DFT results

1. TiMo intermetallic in Cmmm: PET-OMAD-S (machine-learned potential) unit cell volume 61.48 Å³, number of atoms in the cell 4